r²SCAN+rVV10 predicts that In₂ThBr₆ in C2/c, No. 15 has a volume of 32 Å³/atom.

r2SCAN meta-GGA predicts that Ti₂FeIr₉ in P4/mmm, No. 123 has a calculated band gap with spin-orbit coupling of 0.00 eV.

r2SCAN meta-GGA gives Ag4RhF7 in F-43m a gap slope with pressure of 14.0 meV/GPa, a calculated gap slope with log volume of -0.93 eV, a calculated least direct gap slope with log volume of -0.93 eV and a hydrostatic bulk modulus of 66.4 GPa.

MACE-MPA-0 (machine-learned potential) gives Ag₁₀PtAu in Fmmm, No. 69 (+3% biaxial strain in the (100) plane) a lowest optical phonon at the zone centre (negative if imaginary) of 35.39 cm⁻¹.

r2SCAN meta-GGA predicts that Y₃PdGa₃Ge₂ in P6̄2m, No. 189 has a field gradient Vzz (Ga) of -6.91 ×10²¹ V/m², a field gradient's asymmetry (Ga) of 0.05, a quadrupole coupling size (Ga) of 28.6 MHz, a highest NQR line (Ga) of 14.3 MHz, a field gradient Vzz (Ge) of -12.4 ×10²¹ V/m² and a field gradient's asymmetry (Ge) of 0.00.

r²SCAN with HSE06 band edges gives F on O's site in Mg6TiO8 in Fm-3m (site 24e at 0.23 0 0, in the growth that favours it most) (remark: further charges may be stable) a formation energy with Fermi level at valence band top (charge +1) of -3.41 eV and a formation energy with Fermi level at valence band top (charge 0) of 1.24 eV.

HSE06 hybrid DFT predicts that InGaP2 in P3m1 has an energy of formation of -0.4 eV/atom.

DFT (PBEsol) predicts that YTaGe in P4/nmm (remark: without LO-TO splitting) has a top optical phonon of 211 cm-1.

r²SCAN+SOC predicts that a neutral missing copper atom (site 3 of 5) in LaCu₁₀In in Pmmm, No. 47 (24-atom cell, from the pure elements) has a defect formation energy of 0.8 eV.

r2SCAN meta-GGA predicts that Ru₂CoAl₄ in R3̄m, No. 166 (+2% uniaxial strain along [11-20], other dimensions held) has a lowest optical phonon at the zone centre (negative if imaginary) of 99.06 cm⁻¹.

HSE06 hybrid DFT predicts that Mg₂Mo₃O₈ in P6₃mc, No. 186 has a calculated band gap of 3.0 eV.

r2SCAN meta-GGA predicts that Gd3CuO6 in Cmc21 has a shear modulus of 51 GPa and a Young's modulus of 137 GPa.

HSE06 hybrid DFT gives a statistically disordered mixed crystal of Ba₂Sn₀.₃₈₉Zr₀.₆₁₁O₄ in I4/mmm, No. 139 a calculated band gap with spin-orbit coupling of 4.97 eV, a calculated least direct gap of 5.21 eV and a calculated gap bowing of -0.89 eV.

r2SCAN meta-GGA predicts that a (0001)-oriented surface of InGaO₂ in R3̄m, No. 166 (half a layer of In termination above O) has an outer atoms move out from slab middle (In) of -0.45 Å.

r2SCAN meta-GGA gives Ca2Ge2Si in C2/m a field gradient Vzz (Si) of -3.03 ×10²¹ V/m² and a field gradient's asymmetry (Si) of 0.65.

Experiment gives FeTe2 (Pnnm) a = 5.26 Å (ε, oP6, on the paper's own axes). OFR2 predicts that orthorhombic FeTe₂ has a lattice constant a of 5.205 Å, a lattice constant b of 6.194 Å and a lattice constant c of 3.851 Å.

r²SCAN+rVV10 predicts that Na₂CeAcS₄ in P2/m, No. 10 has an energy of formation of -2.1 eV/atom.

r2SCAN meta-GGA gives Ba4InBi in C2/c a net spin moment (with spin-orbit coupling) of 0.79 μB per formula unit.

r²SCAN and r²SCAN+rVV10 gives BiSiSe₃ in R3̄, No. 148 a highest polar longitudinal frequency of 423 cm-1.

HSE06+SOC predicts that the Al₀.₆₈₇₅In₀.₃₁₂₅P/AlP heterojunction, strained to GaAs₀.₁₈₇₅P₀.₈₁₂₅ (001) has an electron barrier from the first layer into the second of -0.139 eV, a hole barrier from the first layer into the second of 0.315 eV, a calculated first layer's gap of 2.053 eV and a calculated second layer's gap of 2.229 eV.

r²SCAN+rVV10 predicts that C14H14Cu2I2N4 in C2/c has a mean Bader basin volume (Cu) of 15.2 Å³, a mean Bader basin volume (C) of 10.0 Å³, a mean Bader basin volume (N) of 12.4 Å³, a mean Bader basin volume (H) of 6.6 Å³ and a mean Bader basin volume (I) of 50.4 Å³.

r²SCAN+rVV10 predicts that CdBeS2 in I-42d has an energy of formation of -1.0 eV/atom.

r2SCAN meta-GGA predicts that Ga₄AlP₂As₃ in R3m, No. 160 (-1.5% biaxial strain in the (0001) plane) has a volume of 21 Å³/atom.

r2SCAN meta-GGA gives a (111)-oriented surface of CaCuO₂ in Cmmm, No. 65 (half a layer of O termination above O and CaCu, from the bulk band edges) a surface electron affinity of 4.2 eV.